## dolomite-type CaSn(BO3)2
hybrid DFT (HSE06) results
lattice contribution to the a-axis thermal conductivity at 300 K (HSE06 + BTE): 12.66 W m-1 K-1
HSE06-BTE κl ∥ b at 300 K: 12.66 W m-1 K-1
phonon thermal conductivity along c at 300 K from Boltzmann transport calculations with the HSE06 hybrid functional: 7.21 W m-1 K-1
phonon mean free path at which the normalized cumulative κL reaches 0.5 (BTE with HSE06, T = 300 K): 51.3 nm
isotopically pure mean κL at 300 K (HSE06, BTE): 11.15 W m-1 K-1
4ph share of the total scattering rate of heat-carrying phonons at 300 K (HSE06 phonon BTE): 4.0 %